Simulation summary

r2SCAN run on barium pyrophosphate (Pnma) finished: energy above the convex hull = 0.0 meV per atom, cohesive energy = 5.81 eV/atom, density = 4.10 g/cm³; vs measured: density 3.9 g/cm³ (orthorhombic, 293 K)
r2SCAN run on Eu2Ir2GeC (Immm) finished: Ge quadrupolar coupling magnitude = 70.0 MHz, highest-frequency Ge NQR line = 10.7 MHz, electric field gradient (EFG) Vzz at carbon nuclei = -4.47 ×10²¹ V/m², EFG asymmetry parameter η at the C site = 0.09
HSE06+SOC run on cadmium sulfide (P6₃mc), electrons in the conduction band finished: thermopower at 600 K for a doping level of 1e+18 cm⁻³ = -361 uV/K, thermopower at 600 K for a doping level of 1e+19 cm⁻³ = -176 uV/K, thermopower at 600 K for a doping level of 1e+20 cm⁻³ = -58 uV/K
r²SCAN+rVV10 run on NiTa₂Cl₁₂ (P1̄), -2.4% uniaxial strain along [100] finished: first-shell Ta bond distance (max.) = 2.464 Å, average strain perpendicular to the loading direction = 0.560 %
r²SCAN+rVV10 run on C₁₆H₁₄N₂O₃S₂ (P1̄) finished: mean Bader basin volume V_Bader of C = 10.0 Å^3, mean Bader basin volume V_Bader of H = 6.8 Å^3, mean Bader basin volume V_Bader of O = 17.0 Å^3, mean Bader basin volume V_Bader of N = 15.5 Å^3, mean Bader basin volume V_Bader of S = 17.0 Å^3
r2SCAN run on Rb₂CrAgH₆ (P3̄m1) finished: electric field gradient (EFG) Vzz at rubidium nuclei = 4.14 ×10²¹ V/m², EFG asymmetry parameter η at the Rb site = 0.00, Rb quadrupolar coupling magnitude = 13.4 MHz, highest-frequency Rb NQR line = 6.68 MHz, electric field gradient (EFG) Vzz at chromium nuclei = -0.102 ×10²¹ V/m², EFG asymmetry parameter η at the Cr site = 0.01
r²SCAN with HSE06 band edges run on ZnBe₃Se₄ (P4̄3m), cerium-on-zinc substitution (CeZn), in the growth that favours it most finished: energy of formation for net charge +2 with the electron chemical potential at the VBM = 1.17 eV, energy of formation for net charge +1 with the electron chemical potential at the VBM = 1.57 eV, energy of formation for net charge 0 with the electron chemical potential at the VBM = 4.42 eV, energy of formation for net charge -1 with the electron chemical potential at the VBM = 7.93 eV, energy of formation for net charge -2 with the electron chemical potential at the VBM = 11.79 eV, energy of formation for net charge -3 with the electron chemical potential at the VBM = 15.26 eV
r²SCAN+rVV10 run on LaY₂Sb₂ (P4/mbm) finished: modulus of rigidity (G) = 42.2 GPa, elastic modulus = 103 GPa, Poisson ratio (ν) = 0.23, density = 6.35 g/cm³, bulk modulus of elasticity = 62.9 GPa, universal elastic anisotropy index = 0.08
r2SCAN run on Co3Sn2S2 (R-3m) finished: wavelength of the reflectance dip = 670 nm, reflectivity at the bottom of the spectral dip = 42 %
r2SCAN run on titanium monosulfide (P6̄m2), neutral missing titanium atom (VTi), Ti-rich finished: defect formation energy = 2.94 eV
r²SCAN+rVV10 run on monoclinic NbSb₂(201̄)/TiSi₂(111) (Fddd) stack finished: work of separation = 1.25 J/m², shortest nearest-neighbour distance across the interface = 2.49 Å, Φ(NbSb₂) − Φ(TiSi₂) = 0.269 eV
LDA run on Ba₂Ga (I4/mmm) finished: wavenumber of the lowest-lying optical phonon at the Brillouin zone centre (negative if imaginary) = 70.39 1/cm